DFT results

- beta-NaFeO2-type MgSiN₂: PET-OMAD-S (machine-learned potential) unit-cell volume 170.8 Å³, number of formula units Z 4
- Bi₂Ga₄O₈(O₂) (P2₁/c): r2SCAN+rVV10 cell volume 399.7 Å³, number of atoms in the cell 32
- Li2S (Pnma): DFT-PBEsol cell volume V 168.3 Å³, number of atoms in the cell 12
- GaNbO₄ (C2/m): DFT-r2SCAN unit cell volume 298.7 Å³, number of formula units Z 4
- fluorite NpO₂: MACE-MPA-0 (machine-learned potential) unit cell volume 156.5 Å³, number of atoms in the cell 12
- HfNbO₄ (P2₁): DFT-PBE conventional cell volume (12 atoms) 136.2 Å³
- In₂TeSe (P-3m1): SevenNet-0+D3(BJ) (machine-learned potential) unit cell volume 260.5 Å³, number of formula units Z 2, volume per atom 32.56 Å³
- gupeiite (Fe₃Si): DFT-PBE unit cell volume (16 atoms) 175.8 Å³
- NbCrP8 (C2): DFT-PBEsol conventional cell volume 315.9 Å³, number of atoms in the cell 20
- Cs2SnBr3I3 (R3m): PET-MAD-S 1.6 (machine-learned potential) cell volume V (hexagonal axes, 27 atoms) 1110 Å³
- TiTaRu₂ (P4/mmm): DFT-PBE volume of the conventional unit cell 61.08 Å³, number of atoms in the cell 4
- chalcopyrite MgSiAs2 (I-42d): PBEsol0 unit cell volume (Z = 4) 365.7 Å³
- NaB₃S₅ (Pna2₁): r2SCAN+rVV10 volume of the unit cell (Z = 4) 672.5 Å³
- ZrSnSe4 (P-3m1): MACE-MPA-0+D3(BJ) (machine-learned potential) unit-cell volume 301.6 Å³, number of atoms in the cell 12, volume per atom 25.13 Å³
- Ac₂Ti₃O₉ (P-3m1): DFT-r2SCAN cell volume 180.6 Å³, number of formula units Z 1
- Ta3Co2Ir9Zn4 (Cmmm): DFT-r2SCAN cell volume V 510.5 Å³, number of formula units Z 2
- tetragonal BaFe₂As₂: MACE-MPA-0 (machine-learned potential) volume of the conventional unit cell 195.7 Å³, number of formula units Z 2
- Ag₃Zn₃Ge₂ (Pmm2): DFT-PBE volume of the unit cell (Z = 1) 137.9 Å³
- Mg₂Ni₂Al₂O₉ (P-3c1): DFT-r2SCAN volume of the unit cell 268.5 Å³, number of formula units Z 2
- Mn₂AgAu₉ (P4/mmm): DFT-r2SCAN unit cell volume (Z = 1) 206.2 Å³
- TiNiB₃ (Cmcm): DFT-r2SCAN unit cell volume (Z = 4) 166.2 Å³
- Ti3Ni2In3 (P-62m): SevenNet-0 (machine-learned potential) volume of the unit cell (Z = 1) 136.7 Å³
- Mg₃InGe₈ (R-3m): vdW-DF2 unit-cell volume (hexagonal axes) 897.4 Å³, number of formula units Z 3
- TaW₂Mo₃N₆ (P3m1): PET-OMAD-S (machine-learned potential) conventional cell volume (Z = 1) 141.3 Å³
- Ag₂Te (P2₁2₁2₁): DFT-PBE unit-cell volume (Z = 4) 285.0 Å³
- CuV₂F₁₂ (P-1): r2SCAN+rVV10 unit cell volume 179.2 Å³, number of atoms in the cell 15
- Co₂AgZn₃ (Cmmm): DFT-r2SCAN unit cell volume 159.6 Å³, number of formula units Z 2, volume per atom 13.30 Å³
- Hf3TaAl2C2 (P-6m2): PET-OMAD-S (machine-learned potential) cell volume V 250.6 Å³, number of formula units Z 2, volume per atom 15.66 Å³
- TaCu (P-6m2): DFT-PBEsol volume of the conventional unit cell (Z = 1) 30.10 Å³, volume per atom 15.05 Å³
- GdPd (Cmcm): optB86b-vdW cell volume V 180.2 Å³, number of atoms in the cell 8, volume per atom 22.52 Å³
- Sc₂PdCu (Fm-3m): r2SCAN+SOC volume of the conventional unit cell (16 atoms) 279.4 Å³
- Tb₇OsPt (Cc): DFT-r2SCAN volume of the unit cell (Z = 4) 1013 Å³